Simulation summary

When In4AsP3 (Amm2) is calculated with r2SCAN+rVV10 shifted to the HSE06 gap, the a-axis refractive index at 589 nm is 3.51, the refractive index nb at 589 nm is 3.50 and the refractive index nc at 589 nm is 3.50.
When monoclinic RhRuS4 (P2_1/c, #14) is calculated with DFT-r2SCAN, the EFG Vzz (Rh) is -3.59 ×10²¹ V/m², the electric field gradient asymmetry η at the rhodium nucleus is 0.38, the EFG Vzz (Ru) is -3.91 ×10²¹ V/m², the electric field gradient asymmetry η at the ruthenium nucleus is 0.24, the unsigned quadrupole coupling constant (QCC) of Ru is 43.5 MHz and the highest Ru NQR frequency is 12.9 MHz.
When ScTiZn6 (P-6m2) is calculated with DFT-r2SCAN, the hyperbolic bandwidth is 0.00 eV and the average interband contribution to Im(ε) in the 800–2500 nm range is 45.
When triclinic Ni2Pt (P-1, #2) is calculated with DFT-r2SCAN, the formation energy from the elements is -0.08 eV/atom.
We ran DFT-r2SCAN on monoclinic Mg8Zn2Ga (C2/m, #12) and found that its CIELAB lightness L* is 92, its CIELAB a* is -1, its b* coordinate in CIELAB colour space is -1 and its CIELAB chroma C* is 1.
When tetragonal Pd4CuAu (P4/mmm, #123) is calculated with DFT-r2SCAN, the 11 component of the elastic stiffness tensor in Voigt notation is 261 GPa, the 12 component of the elastic stiffness tensor in Voigt notation is 113 GPa, the 13 component of the elastic stiffness tensor in Voigt notation is 160 GPa, the 33 component of the elastic stiffness tensor in Voigt notation is 199 GPa, the 44 component of the elastic stiffness tensor in Voigt notation is 74.3 GPa and the 66 component of the elastic stiffness tensor in Voigt notation is 22.6 GPa.
We ran DFT-r2SCAN on Co2NiCu (R3m) and found that its smallest cobalt–cobalt separation d_min is 2.43 Å, its minimum cobalt–nickel bond distance d_min is 2.47 Å and its smallest copper–copper separation d_min is 2.48 Å.
We ran DFT-r2SCAN on orthorhombic Y2NiP (Amm2, #38) and found that its resistivity–mean free path product along the worst axis is 38.7 ×10⁻¹⁶ Ω m² and its degree of transport spin polarisation is 7 %.
When a Fm-3m TiC(100) contact to Fm-3m Rb2O(100) is calculated with r2SCAN+rVV10 with HSE06 band edges (remark: this method failed a lab check: a barrier's change between two metals on one substrate), the ΦBn is 2.12 eV and the ΦBp is 0.631 eV.
We ran DFT-r2SCAN on L10 MgIn and found that its 11 component of the elastic stiffness tensor in Voigt notation is 76.7 GPa, its 12 component of the elastic stiffness tensor in Voigt notation is 33.3 GPa, its 13 component of the elastic stiffness tensor in Voigt notation is 30.2 GPa, its 33 component of the elastic stiffness tensor in Voigt notation is 85.1 GPa, its 44 component of the elastic stiffness tensor in Voigt notation is 13.5 GPa and its 66 component of the elastic stiffness tensor in Voigt notation is 25.1 GPa.
When orthorhombic SrCu2GaSi (Imm2, #44) is calculated with DFT-r2SCAN, the bulk modulus is 79 GPa.
We ran DFT-r2SCAN on tetragonal Sr2MnIr4Ge3 (P-4m2, #115) and found that its Mn-site μ_spin magnitude (incl. SOC) is 3.68 μ_B.
When monoclinic Hg3UTe2Br6 (C2/m, #12) is calculated with DFT-HSE06, the calculated electronic band gap is 2.25 eV.
When MgNiFeSnSe4 (P-4m2) is calculated with r2SCAN+rVV10, the density ρ is 5.49 g cm⁻³, the E_compound − E_competing phases is 64 meV/atom, the atomization energy per atom is 3.85 eV/atom and the D(EF) is 0.40 per eV per atom.
When a skutterudite rhodium triphosphide(100) slab (outermost layer a half-occupied layer of P, subsurface P and Rh) is calculated with DFT-r2SCAN, the outward shift δz of outer P atoms with respect to mid-slab is -0.59 Å.
We ran r2SCAN+rVV10 on monoclinic Sc2HfTe4 (C2/m, #12) and found that its scandium 3d occupation number per atom is 1.8, its occupied Sc 3d band centre relative to EF is -2.76 eV, its hafnium 5d occupation number per atom is 3.1, its tellurium 5s occupation number per atom is 1.7, its occupied Te 5s band centre relative to EF is -12.05 eV and its tellurium 5p occupation number per atom is 4.5.
When orthorhombic MgNi2O3(O2) (Cmcm, #63) is calculated with r2SCAN+U, the ⟨V_Bader⟩(Mg) is 4.8 Å3, the ⟨V_Bader⟩(Ni) is 9.8 Å3 and the ⟨V_Bader⟩(O) is 15.0 Å3.
When O replacing As (O_As) in zinc-blende indium arsenide (in the growth that favours it most) is calculated with r2SCAN+rVV10 with HSE06 band edges (remark: further charges may be stable), the E_f(q = +1, EF = E_VBM) is 1.24 eV.
When an orthorhombic LaMg7(010) slab (Immm, #71) is calculated with r2SCAN+rVV10, the surface formation energy is 0.87 J/m^2.
We ran DFT-r2SCAN on rhombohedral Ca3SbO6 (R-3, #148) and found that its Ca-3d N(EF) per eV per Ca atom is 0.077, its Sb-5s N(EF) per eV per Sb atom is 0.001, its Sb-5p N(EF) per eV per Sb atom is 0.004 and its O-2p N(EF) per eV per O atom is 1.08.
When tetragonal titanium orthosilicate (TiSiO4) (I-4, #82) is calculated with DFT-r2SCAN (remark: doubtful), the hole effective mass (harmonic mean over directions) is 1.651 m_e.
When Mn replacing In (Mn_In) in tetragonal ZnIn2SnP4 (I-42m, #121) is calculated with the study of a defect (r2SCAN, along one configuration coordinate), the FWHM of the defect emission band at 300 K is 0.20 eV and the Huang–Rhys parameter S of the defect center is 4.3.
We ran r2SCAN+rVV10 on orthorhombic BaCaZnSb2 (Cmc2_1, #36) and found that its effective mass of electrons is 0.29 m_e.
When rhombohedral CaHfN2 (R-3m, #166) is calculated with DFT-r2SCAN, the lattice thermal conductivity along the a axis at 300 K from the Boltzmann transport equation with r2SCAN is 16.83 W/m·K, the lattice thermal cond. κ_latt ∥ b (T = 300 K, r2SCAN, Boltzmann eq.) is 16.83 W/m·K, the lattice thermal conductivity along the c axis at 300 K (BTE, r2SCAN) is 10.29 W/m·K, the mean free path above which phonons carry half of the heat at 300 K (Boltzmann transport, r²SCAN) is 29.4 nm, the isotropic average of the lattice thermal conductivity tensor at 300 K without isotopic disorder (phonon Boltzmann equation, r2SCAN meta-GGA) is 14.97 W/m·K and the Γ_4ph/Γ_total of heat-carrying phonons (r2SCAN, 300 K) is 7.88 %.